First-principles data

With r2SCAN meta-GGA, we obtain for Sc2Nb4Al3C3 (space group #15) a shear modulus of 97.7 GPa, a Young's modulus of 240 GPa, a Poisson ratio of 0.23, a density of 5.20 g/cm³, a hydrostatic bulk modulus of 148 GPa and a universal anisotropy index of 0.08.